Compound	Symmetry	Case	Method	Remark	Result
calcite-type ZnCO3	-	n-type conduction	HSE06 + SOC	-	thermoelectric power at 300 K and a carrier density of 1e+18 cm⁻³ -509 uV/K; thermoelectric power at 300 K and a carrier density of 1e+19 cm⁻³ -313 uV/K; thermoelectric power at 300 K and a carrier density of 1e+20 cm⁻³ -134 uV/K; thermoelectric power at 300 K and a carrier density of 1e+21 cm⁻³ -37 uV/K
melilite-type Nd2Be2SiO7	-	T/K = 600	r²SCAN	-	third- to second-order force ratio F_3/F_2 in percent at classical thermal displacements 20; Γ_4ph as a percentage of Γ_total for heat-carrying phonons 10; wave-like tunneling share of κ_L in percent 18
CaMg3Ni2H8	C2/c	-	HSE06	-	theoretical electronic band gap 2.02 eV
Cu2GaBS4	I-4	-	r²SCAN	-	lowest zone-center optical phonon frequency (negative if imaginary) 89.07 cm^-1; average ε_∞ 7.516; directionally averaged long-wavelength refractive index 2.741; linear birefringence (e-ray index minus o-ray index) -0.011
h-BN	-	Mg atom occupying a B lattice site paired with a Mg atom occupying a B lattice site	HSE06	Mg_B–Mg_B can rearrange into a lower defect	net spin moment at charge 0 0 μB; net spin moment at charge -2 0 μB
TmVO4	I41/amd	-	r²SCAN	-	vanadium electric field gradient (V_zz) -4.05 ×10²¹ V/m²; EFG asymmetry parameter η at the V site 0.00; size of the V NMR quadrupolar coupling C_Q 5.10 MHz; highest-frequency V NQR line 1.09 MHz; oxygen electric field gradient (V_zz) 1.94 ×10²¹ V/m²; EFG asymmetry parameter η at the O site 0.78
ScPdAs	F-43m	-	the relaxation of a second structure type (r2SCAN)	-	change in DFT band gap on transformation to the ZrBeSi-type structure -0.55 eV; relative volume change on going to the ZrBeSi-type phase -5.2 %
delta-WN	P-6m2	dilute Cr solute	r²SCAN	it replaces W	enthalpy of solution at saturation -1.00 eV; solute relaxation volume -1.6 Å³ per solute atom; solute magnetic moment 2.8 μB
La3TiN4	Pmn21	-	r²SCAN	-	J_s 0.062 T; spin polarization ratio at the Fermi level 52 %
PtAu2Al6	Immm	-	r²SCAN	-	orbital-resolved DOS at E_F for Pt 5d (eV⁻¹ per Pt atom) 0.15; orbital-resolved DOS at E_F for Au 5d (eV⁻¹ per Au atom) 0.059; orbital-resolved DOS at E_F for Al 3p (eV⁻¹ per Al atom) 0.35
Mn2CoSn3	Cmmm	-	r²SCAN	-	shear modulus 47 GPa; modulus of elasticity in tension 114 GPa
Zr3RhAu2Zn3	P-62m	-	r²SCAN	-	zirconium electric field gradient (V_zz) -1.08 ×10²¹ V/m²; EFG asymmetry parameter η at the Zr site 0.47; size of the Zr NMR quadrupolar coupling C_Q 4.60 MHz; highest-frequency Zr NQR line 1.33 MHz; rhodium electric field gradient (V_zz) 9.41 ×10²¹ V/m²; EFG asymmetry parameter η at the Rh site 0.00
ZrO2(111) (Fm-3m) covered by KN3(100) (I4/mcm)	-	-	r2SCAN+rVV10	-	work of separation 0.58 J/m^2; minimum interfacial distance 2.35 Å; interfacial dipole energy -1.36 eV
Ga2SeS	Cm	uniaxial [100] strain of -2%	evGW@r2SCAN	doubtful: the step to a band edge, which was taken from another method's bands, may not hold here	theoretical electronic band gap 2.57 eV
SmSI	R-3m	-	r2SCAN+rVV10	4f levels left out	dE_g/dP -68.8 meV/GPa; theoretical ∂E_g/∂(ln V) 1.61 eV; theoretical derivative of the smallest direct gap with respect to ln V 2.10 eV; bulk modulus under hydrostatic loading 23.4 GPa
MgO	-	Al atom occupying a Mg lattice site paired with an Al atom occupying a Mg lattice site	HSE06	at or just beyond a band edge in HSE06	transition level ε(+2/0) measured from the VBM 6.79 eV; transition level ε(+2/0) measured down from the CBM -0.25 eV
Fe2Co3Al	P-3m1	(11-20) face	r²SCAN	-	surface energy σ 2.65 J/m^2
Sr2Bi2O7	Imma	-	HSE06	-	lowest zone-center optical phonon frequency (negative if imaginary) 54.11 cm^-1
Ni12Pd2Ge7	P-6	-	r²SCAN	-	mean Bader atomic volume of nickel 11.2 Å3; mean Bader atomic volume of palladium 15.8 Å3; mean Bader atomic volume of germanium 13.0 Å3
Hf3Fe2Pd2As4	Pm	-	r²SCAN	-	magnetic moment per atom 0.38 μB per atom
Sm3Os4Ge13	Pm-3n	-	r²SCAN	-	formation energy from the elements -0.33 eV per atom
NaTeOF5	P1	-	derived from HSE06, and from the study of self-trapping (r2SCAN, with the carrier's self-interaction removed), with any spin-orbit correction	-	theoretical E_g (incl. any SOC shift) − STH level depth 1.79 eV
Y5ZrAl3Si6	Imm2	-	r²SCAN	-	V/N 19.8 Å³/atom
Zn2SeS	R3m	(01-18) face, Zn2SeS termination above Zn2SeS	r²SCAN	-	surface energy γ̄ (mean of top and bottom surfaces) 0.46 J/m^2; mean direction-averaged surface stress (tensile positive) 0.3 N/m